Simulation summary

r2SCAN with HSE06 band edges predicts that interstitial H in Al5As3S3 (Pmm2) (in the growth that favours it most) (remark: further charges may be stable) has a defect formation energy at mid-gap of 1.12 eV.
r2SCAN+rVV10 with HSE06 band edges predicts that O on Se's site in Bi4(P2Se6)3 (P-1) (site 2i at 0.17 0.78 0.3, in the growth that favours it most) has a defect formation energy at mid-gap of 0.49 eV.
r2SCAN with HSE06 band edges gives an antimony vacancy in zirconium rhodium antimonide (ZrRhSb) (F-43m) (in the growth limit that most favours this defect) a defect formation energy at mid-gap of 3.87 eV.
r2SCAN with HSE06 band edges predicts that interstitial strontium in strontium zirconium fluoride (SrZrF6) (Cmme) (in the growth limit that most favours this defect) (remark: further charges may be stable) has a defect formation energy at mid-gap of -0.37 eV.